Computed values

Formula & Symmetry & Method & Remark & Result \\
\hline
orthorhombic InAgO & Cmme, #67 & GGA-PBEsol & - & unit cell volume (Z = 4) 219.9 Å³ \\
Ti2TaNbNi2Al10 & I4/mmm & SevenNet-l3i5 (machine-learned potential) & - & volume of the conventional unit cell (32 atoms) 494.9 Å³ \\
Cd2Sn2GeTe3SeS & P3m1 & r²SCANh & - & volume of the unit cell 297.3 Å³; number of formula units Z 1 \\
RhSbO4 & I41md & r²SCAN & - & unit cell volume 268.1 Å³; number of atoms in the cell 24 \\
tetragonal Cd$_{2}$HgSSe$_{2}$ & I$\bar{4}$m2, #119 & PBEsol+D3 & - & volume of the unit cell 318.8 Å³; number of formula units Z 2 \\
Y2Ni2Ga & Immm & r²SCAN & - & cell volume (10 atoms) 183.6 Å³; volume per atom 18.36 Å³ \\
tetragonal MgGa$_{2}$Te$_{4}$ & P$\bar{4}$2m, #111 & MS2 & - & unit cell volume 224.1 Å³; number of atoms in the cell 7; volume per atom 32.02 Å³ \\
hexagonal Laves phase Be$_{2}$Re & - & PET-OMat-S (machine-learned potential) & - & volume of the unit cell 118.3 Å³; number of formula units Z 4; volume per atom 9.859 Å³ \\
monoclinic ordered AlSe$_{0.5}$S$_{0.5}$ & P2/m, #10 & r²SCAN & - & volume of the conventional unit cell 200.0 Å³; number of atoms in the cell 8 \\
ScCu2Au & I4/mmm & r²SCAN & - & cell volume V (8 atoms) 120.9 Å³ \\
trigonal RuNbN$_{2}$ & P3m1, #156 & LDA & - & cell volume V 48.40 Å³; number of formula units Z 1; volume per atom 12.10 Å³ \\
BaIrCoB2 & I-4m2 & GGA-PBEsol & doubtful: it relaxed to a cell whose proportions differ from the given one's by over 8% & unit cell volume 159.9 Å³; number of atoms in the cell 10; volume per atom 15.99 Å³ \\
TaMoC2 & P4/mmm & PET-MAD-S 1.6 (machine-learned potential) & - & conventional cell volume 42.94 Å³; number of atoms in the cell 4 \\
orthorhombic AgI$_{2}$Br & Cmcm, #63 & vdW-DF3-opt2 & - & unit-cell volume 547.4 Å³; number of formula units Z 4; volume per atom 34.21 Å³ \\
trigonal Pd$_{3}$MgCu$_{2}$ & P$\bar{3}$m1, #164 & HSEsol+SOC & - & conventional cell volume 83.79 Å³; number of atoms in the cell 6 \\
L21 VCo$_{2}$Sn & - & LDA & doubtful & cell volume (Z = 4) 202.1 Å³; volume per atom 12.63 Å³ \\